DFT results

orthorhombic LiMnP (space group Pnma) by r2SCAN+rVV10 => cell volume per atom 14.1 Å^3/atom
monoclinic MgZn5S6 (space group Cm) by GLLB-SC => calculated bandgap energy 3.77 eV
tetragonal WMo3 (space group P4/mmm) by DFT (PBEsol) => (ρλ)_c 7.038 10⁻¹⁶ Ω m²
hexagonal TiWRuC (space group P63mc) by PET-OMat-S (machine-learned potential) => G_Hill 105.1 GPa, Hill-averaged Young's modulus 275.7 GPa, elastic modulus C11 412.0 GPa, elastic modulus C12 137.9 GPa, elastic modulus C13 163.0 GPa, elastic modulus C33 443.1 GPa
CaCl2 (space group R-3m) by r2SCAN+rVV10 => crystallographic density Dx 2.24 g/cm3, decomposition energy (negative if stable) 30 meV atom⁻¹, cohesive energy (E_coh) 4.39 eV/atom [experimental value: CaCl2 (Pnnm): cohesive energy = 1217.4 kJ/mol, or 4.2058 eV per atom (298 K, standard enthalpy of atomisation); CaCl2 (hydrophilite, Pnnm): density = 2.152 g/cm³ (given as specific gravity)]
monoclinic LiZr3SbTe3 (space group P21/m) by r2SCAN+rVV10 => maximum Drude plasma frequency 1.42 eV, ωp,max/ωp,mid 1.1
cubic KCaF3 (potassium calcium fluoride) (space group Pm-3m) by GW (G₀W₀@PBE) => calculated Eg (direct) 10.07 eV [experimental value: KCaF3 (Pnma): band gap = 10.86 eV]
InB2N2P (space group P3m1) by DFT (PBEsol) => cell volume per atom 11.0 Å^3/atom
NaBaPo3 (space group Cmcm) by r2SCAN+rVV10 => calculated bandgap energy 0.00 eV
K (space group Im-3m) by r2SCAN meta-GGA => total EPC strength λ 0.099, electron MFP at 300 K 68.30 nm [experimental value: electron–phonon coupling constant = 0.13 (recommended thermodynamic lambda)]
antifluorite sodium selenide (space group Fm-3m), under 2 GPa pressure by DFT (PBEsol) (remark: without LO-TO splitting) => maximum zone-center phonon frequency (no LO-TO splitting) 192 cm^-1
tetragonal Mg2Ag2SbAs (space group P-4m2) by DFT-LDA => density of states N(E) averaged over approximately EF ± 0.4 eV 0.160 states/eV per atom
Cs2TlGaF6 (space group Fm-3m) by DFT (PBEsol) => crystallographic density Dx 5.71 g/cm3
KPt3In4 (space group P4/mmm) by r2SCAN meta-GGA => crystallographic density Dx 9.80 g/cm3, cohesive energy (E_coh) 3.94 eV/atom, total density of states (TDOS) at EF 0.43 per eV per atom
tetragonal zirconium dioxide by GW (G₀W₀@PBE) => calculated bandgap energy 5.49 eV [experimental value: band gap = 5.78 eV (tetragonal, direct)]
Sc4Ir7Ge6 (space group Im-3m) by DFT (PBE) => E_f -0.84 eV/atom
FeO (space group Immm) by r2SCAN+U => crystallographic density Dx 5.84 g/cm3 [experimental value: FeO (cubic, Fm-3m): density = 6 g/cm³ (298 K)]
alpha-MgH2 (space group P42/mnm), -0.5% uniaxial strain along [110] by DFT (PBEsol) (remark: doubtful) => average strain perpendicular to the loading direction 0.061 %
PbNb2O6 (space group P-31m) by r2SCAN+rVV10 => E_f -2.61 eV/atom
Cs5Cd2Tl10 (space group C2/m) by DFT (PBEsol) => crystallographic density Dx 7.51 g/cm3, total density of states (TDOS) at EF 0.21 per eV per atom
rhombohedral Ni2ScRuO6 (space group R3) by r2SCAN+U => crystallographic density Dx 5.66 g/cm3, decomposition energy (negative if stable) 22 meV atom⁻¹
tetragonal CsTiF4 (space group P4/mmm) by DFT (PBE) => net spin moment 0.17 μB/atom
rhombohedral RbTaO3 (rubidium tantalate) (space group R3m) by at 0 K, PBEsol => largest component of the clamped Pockels tensor 78.52 pm/V, highest clamped EO figure of merit n³r 1001.7 pm/V, maximum ratio of clamped n³r to the dielectric constant in the field direction 10.51 pm/V
monoclinic Li2FeInO4 (space group Pm) by r2SCAN meta-GGA => net spin moment 0.00 μB/atom
V3BeN (space group Cmcm) by r2SCAN meta-GGA => net spin moment 0.00 μB/atom
δ-dinickel silicide by r2SCAN meta-GGA => modulus of elasticity in shear 71.7 GPa, elastic modulus 194 GPa [experimental value: Young's modulus = 160.88 GPa]
LiBC (space group P63/mmc), at 6 GPa by HSE06@PBE => calculated bandgap energy 1.60 eV
orthorhombic Cs2CuSb (space group Cmcm) by HSEsol => cell volume per atom 42.7 Å^3/atom
CrW3 (space group Fm-3m) by PET-OMAD-S (machine-learned potential) => cell volume per atom 14.7 Å^3/atom
monoclinic Au2ScGaO4 (space group P2/m) by r2SCAN+rVV10 => crystallographic density Dx 9.31 g/cm3, decomposition energy (negative if stable) 52 meV atom⁻¹, cohesive energy (E_coh) 5.17 eV/atom
Ca2GaTaO6 (space group P21/c), neutral O vacancy, O-rich by r2SCAN meta-GGA => E_f 6.05 eV
monoclinic NbS2Cl2 (space group C2/m), freestanding sheet, 2L by rev-vdW-DF2 => cleavage energy 0.28 J/m²